Simulation summary

Au₂SbAsTe₂ in P2₁ / r2SCAN's bands fitted to HSE06's (with spin-orbit coupling) / HSE06+SOC band gap of the bands used 0.67 eV
YCoF₇ in P2₁/c / r2SCAN+U / DOS effective mass md* of the conduction band 24 m_e / effective conduction band density of states (300 K) 2.9e+21 cm^-3 / ΔE to next CB (same spin) 0.00 eV / mh 16 m_e / valence-band density-of-states effective mass 11 m_e / effective density of states in the valence band at 300 K 9.3e+20 cm^-3
Ag2Pd(SO4)2 in P-1 / DFT (r2SCAN) / conduction-band Fröhlich electron–phonon coupling constant 6.44 / mean longitudinal optical phonon energy 37 meV
Zn₃Ga₇ in C2/m / DFT (r2SCAN) / volume per atom 17 Å^3/atom
Cr5Ge3C in P63/mcm / DFT (r2SCAN) / volume dependence of the magnetic moment, ∂ln m/∂ln V 2.45 / bulk modulus (K) 72.7 GPa
Cs₃ScPu₂Se₆ in C2/m / r2SCAN+rVV10 / effective density of states in the valence band at 300 K 1.5e+19 cm^-3 / spacing between the uppermost valence band and the next one of like spin 0.16 eV / depth of the opposite-spin valence-band top below the VBM 1.26 eV
Cu₄Au₄Sn in I4/m / DFT (r2SCAN) / average volume of copper atoms by Bader partitioning 11.6 Å^3 / average volume of gold atoms by Bader partitioning 19.3 Å^3 / average volume of tin atoms by Bader partitioning 18.5 Å^3
Ni₃Rh₄Ir in C2/m / DFT (r2SCAN) / elastic stiffness C46 2.3 GPa